Computed values

When rhombohedral Pt<sub>2</sub>CuGa<sub>3</sub> (space group R-3c) is calculated with r²SCAN, the real permittivity ε′ at 633 nm is -12 and the imaginary part of the dielectric function at 633 nm is 14.